Within r²SCAN, the (0001) surface of Ca2Mg2Zn15 in R-3m is found to have an E_surf of 0.91 J m-2.
TlBaSnTaO₆ (111) in F-43m, cubic was studied in r²SCAN (remark: may be polar), where its E_surf equals 1.12 J m-2.
SrPdWO₆ (11-20) in P312, trigonal (top layer O, then O) was studied in r²SCAN, where its E_surf equals 1.21 J m-2.
Sr₂MgGeO₅ (010) in Ima2, orthorhombic was studied in r²SCAN, where its E_surf equals 1.26 J m-2.
Within r2SCAN+rVV10, Ti₃Te₄ (40-1) in C2/m, monoclinic (top layer half a layer of TiTe₂, then Ti) is found to have an E_surf of 0.67 J m-2.
NaSrP (0001) in P-62m, hexagonal was studied in r²SCAN, where its E_surf equals 0.86 J m-2.
The (10-11) surface of ScTe in P63/mmc (ending in half a plane of Te over Te and Sc) was studied in r²SCAN, where its E_surf equals 0.70 J m-2.
Ra₂AsI (11-20) in R-3m, rhombohedral (9.8 Å thin film) was studied in PBEsol, where its E_surf equals 0.49 J m-2.
Mo₃MnAl₂C₂ (11-20) in P3m1, trigonal (4.4 Å thin film) was studied in HISS (remark: doubtful: it includes the strain energy of another functional's geometry), where its E_surf equals 2.39 J m-2.
Mg₂VO₃ (10-12) in P-3m1, trigonal was studied in r2SCAN+U, where its E_surf equals 1.19 J m-2.
AgAuP₃ (001) in C2/m, monoclinic (top layer half a layer of Ag, then P) was studied in r²SCAN, where its E_surf equals 0.80 J m-2.
Within PBEsol, TiVInC (11-20) in P6₃mc, hexagonal (4.6 Å thin film) is found to have an E_surf of 2.33 J m-2.
The (311) surface of Hf6Os7Al16 in Fm-3m was studied in r²SCAN, where its E_surf equals 2.11 J m-2.
TiSi2-type titanium digermanide (001) (6.5 Å thin film) was studied in PBEsol, where its E_surf equals 1.78 J m-2.
Within HSE06, the (010) surface of MgCd5Te6 in Cm (6.9 Å film) is found to have an E_surf of 0.26 J m-2.
TiNb₄C₄ (001) in I4/m, tetragonal (8.9 Å thin film) was studied in r²SCAN, where its E_surf equals 1.84 J m-2.